First-principles data

Q: What does r²SCAN+rVV10 give for Se2F in P1, #1?
A: The elastic constant (C45) is -3.0 GPa, the elastic constant (C46) is 5.1 GPa and the elastic constant (C56) is 4.4 GPa.

Task: estimate the r2SCAN result for Sr2MgCu3Sb4 in P-4m2, #115.
Answer: elastic constant (C11) 95.9 GPa, elastic constant (C12) 50.4 GPa, elastic constant (C13) 36.8 GPa, elastic constant (C33) 105 GPa, elastic constant (C44) 35.2 GPa and elastic constant (C66) 23.2 GPa

Task: estimate the r²SCAN+rVV10 result for KAuS in Cmcm, #63.
Answer: elastic constant (C11) 54.3 GPa, elastic constant (C12) 5.3 GPa, elastic constant (C13) 6.1 GPa, elastic constant (C22) 53.7 GPa, elastic constant (C23) 24.8 GPa and elastic constant (C33) 28.4 GPa

Q: What does r2SCAN give for ScZr2Ru3 in P4/mmm, #123?
A: The elastic constant (C11) is 349 GPa, the elastic constant (C12) is 99.0 GPa, the elastic constant (C13) is 93.8 GPa, the elastic constant (C33) is 337 GPa, the elastic constant (C44) is 65.8 GPa and the elastic constant (C66) is 67.6 GPa.

Task: estimate the r2SCAN result for LaMg2InGe in I4mm, #107.
Answer: elastic constant (C11) 91.2 GPa, elastic constant (C12) 38.5 GPa, elastic constant (C13) 40.9 GPa, elastic constant (C33) 88.3 GPa, elastic constant (C44) 36.8 GPa and elastic constant (C66) 42.5 GPa

Q: What does r2SCAN give for Zr3NiIrCuAl3 in P-6, #174?
A: The elastic constant (C11) is 243 GPa, the elastic constant (C12) is 76.1 GPa, the elastic constant (C13) is 130 GPa, the elastic constant (C33) is 188 GPa and the elastic constant (C44) is 105 GPa.

Q: What does r2SCAN give for Ga2Ti5N3 in R-3m, #166?
A: The elastic constant (C11) is 340 GPa, the elastic constant (C12) is 85.8 GPa, the elastic constant (C13) is 122 GPa, the elastic constant (C33) is 322 GPa, the elastic constant (C44) is 134 GPa and the elastic constant (C14) is -8.8 GPa.

Q: What does r²SCAN+rVV10 give for C8H8Br4 in P21/c?
A: The elastic constant (C44) is 9.3 GPa, the elastic constant (C55) is 7.6 GPa, the elastic constant (C66) is 9.1 GPa, the elastic constant (C15) is 1.5 GPa, the elastic constant (C25) is 0.2 GPa and the elastic constant (C35) is 2.9 GPa.

Q: What does r2SCAN give for BaNiScS3 in P-1, #2?
A: The elastic constant (C24) is 9.7 GPa, the elastic constant (C25) is -1.0 GPa, the elastic constant (C26) is -0.5 GPa, the elastic constant (C34) is -2.1 GPa, the elastic constant (C35) is 0.9 GPa and the elastic constant (C36) is 0.6 GPa.

Q: What does r²SCAN+U give for CoReO4 in Cmmm?
A: The elastic constant (C11) is 374 GPa, the elastic constant (C12) is 55.6 GPa, the elastic constant (C13) is 116 GPa, the elastic constant (C22) is 273 GPa, the elastic constant (C23) is 138 GPa and the elastic constant (C33) is 408 GPa.

Task: estimate the r2SCAN result for Sc5MoN6 in C2/m, #12.
Answer: elastic constant (C46) 8.3 GPa

Task: estimate the r2SCAN result for LaPd2PtP in P4/nmm, #129.
Answer: elastic constant (C11) 193 GPa, elastic constant (C12) 89.3 GPa, elastic constant (C13) 117 GPa, elastic constant (C33) 219 GPa, elastic constant (C44) 52.9 GPa and elastic constant (C66) 50.2 GPa

Q: What does r²SCAN+U give for La2CoGeO6 in P21/c, #14?
A: The elastic constant (C44) is 86.7 GPa, the elastic constant (C55) is 85.0 GPa, the elastic constant (C66) is 71.2 GPa, the elastic constant (C15) is -2.1 GPa, the elastic constant (C25) is 5.3 GPa and the elastic constant (C35) is -6.9 GPa.

Task: estimate the r2SCAN result for CoRh6Ir in P4/mmm.
Answer: elastic constant (C11) 506 GPa, elastic constant (C12) 115 GPa, elastic constant (C13) 199 GPa, elastic constant (C33) 439 GPa, elastic constant (C44) 198 GPa and elastic constant (C66) 112 GPa

Task: estimate the r2SCAN result for LaScAg in P4/nmm.
Answer: elastic constant (C11) 79.8 GPa, elastic constant (C12) 35.3 GPa, elastic constant (C13) 46.5 GPa, elastic constant (C33) 96.0 GPa, elastic constant (C44) 11.2 GPa and elastic constant (C66) 25.9 GPa

Q: What does r2SCAN give for Fe6Al2C in P4/mmm, #123?
A: The elastic constant (C11) is 285 GPa, the elastic constant (C12) is 89.2 GPa, the elastic constant (C13) is 117 GPa, the elastic constant (C33) is 217 GPa, the elastic constant (C44) is 118 GPa and the elastic constant (C66) is 36.3 GPa.

Q: What does r2SCAN give for ScNbIr2Sb2 in Pmn21, #31?
A: The elastic constant (C11) is 262 GPa, the elastic constant (C12) is 103 GPa, the elastic constant (C13) is 115 GPa, the elastic constant (C22) is 258 GPa, the elastic constant (C23) is 114 GPa and the elastic constant (C33) is 252 GPa.

Q: What does r2SCAN give for BaSrO2 in P4/mmm, #123?
A: The elastic constant (C11) is 142 GPa, the elastic constant (C12) is 57.6 GPa, the elastic constant (C13) is 48.7 GPa, the elastic constant (C33) is 152 GPa, the elastic constant (C44) is 42.5 GPa and the elastic constant (C66) is 50.5 GPa.

Task: estimate the r2SCAN result for Rb2Ca2Si3O9 in Pc, #7.
Answer: elastic constant (C11) 123 GPa, elastic constant (C12) 44.1 GPa, elastic constant (C13) 37.6 GPa, elastic constant (C22) 92.8 GPa, elastic constant (C23) 50.1 GPa and elastic constant (C33) 106 GPa

Task: estimate the r2SCAN result for SrCaSi in P4/nmm, #129.
Answer: elastic constant (C11) 69.9 GPa, elastic constant (C12) 3.2 GPa, elastic constant (C13) 26.4 GPa, elastic constant (C33) 63.4 GPa, elastic constant (C44) 18.1 GPa and elastic constant (C66) 22.9 GPa

Q: What does r²SCAN+rVV10 and r²SCAN give for BaAs2 in Pc, #7?
A: The elastic constant (C44) is 22.2 GPa, the elastic constant (C55) is 24.5 GPa, the elastic constant (C66) is 17.7 GPa, the elastic constant (C15) is -5.1 GPa, the elastic constant (C25) is 1.6 GPa and the elastic constant (C35) is -1.5 GPa.

Q: What does r2SCAN give for Mg4IrPtGe2 in P-6m2, #187?
A: The elastic constant (C11) is 235 GPa, the elastic constant (C12) is 114 GPa, the elastic constant (C13) is 35.5 GPa, the elastic constant (C33) is 162 GPa and the elastic constant (C44) is 58.2 GPa.

Task: estimate the r²SCAN+U result for Ca3LaMn4O12 in Pm.
Answer: elastic constant (C44) 112 GPa, elastic constant (C55) 71.5 GPa, elastic constant (C66) 105 GPa, elastic constant (C15) 3.1 GPa, elastic constant (C25) -2.2 GPa and elastic constant (C35) 5.6 GPa

Task: estimate the r2SCAN result for Y5Cu2Te in I4/mcm, #140.
Answer: elastic constant (C11) 91.8 GPa, elastic constant (C12) 45.1 GPa, elastic constant (C13) 44.1 GPa, elastic constant (C33) 93.7 GPa, elastic constant (C44) 39.1 GPa and elastic constant (C66) 18.1 GPa